Compound	Space group	Theory	Remark	Magnetic moment [μB/formula unit]
manganic oxide (Mn2O3)	Ibca, no. 73	r²SCAN+U	-	8.0
Mn3O4F2	Pnnm	r2SCAN	another spin order may be lower	11.00
Li2FeO3	C2/m, no. 12	r2SCAN	-	0.00
YMg2N2	P-3m1	vdW-DF-cx	-	0.00
Co3Ir	Pmm2, no. 25	LDA	-	4.73
neptunium(IV) chloride (NpCl4)	I41/amd, no. 141	r²SCAN+rVV10	-	3.0
Y3Fe2Ge3	Cmcm, no. 63	r2SCAN	-	0.00
TaVMo2Se8	P-6m2, no. 187	r2SCAN	another spin order may be lower	0.97
NaEuTiO4	Cmcm, no. 63	r2SCAN	-	6.00
Ni2PCl	P3m1, no. 156	r2SCAN	another spin order may be lower	0.82
Sc6GeC2Se3	C2/m, no. 12	r2SCAN	-	0.00
Ni4Cu3	I4/mmm, no. 139	PBEsol	other calculations of this phase find no net moment	1.72